r2SCAN+rVV10 predicts that Pb$_6$As$_2$PI$_3$ [C2/m] has a calculated band gap with spin-orbit coupling of 0.00 eV. r2SCAN meta-GGA gives Zr$_2$Mo$_3$Ir [P6$_3$/mmc] a calculated band gap with spin-orbit coupling of 0.00 eV. HSE06 hybrid DFT gives Cs$_2$Tl$_3$Sb [C2/c] a calculated band gap with spin-orbit coupling of 0.00 eV. HSE06 hybrid DFT gives SrZrPd$_2$Sb$_2$ [P$\bar{3}$m1] a calculated band gap with spin-orbit coupling of 0.00 eV.